Calculated properties

When Nb4CN3 (Pm, No. 6) is calculated with GGA-PBEsol, the cell volume is 93.75 Å³ and the number of atoms in the cell is 8.

We ran HSE06+D3(BJ) on C18H12AgS12 (P-1, No. 2) and found that its cell volume is 536.5 Å³, its number of formula units Z is 1 and its volume per atom is 12.48 Å³.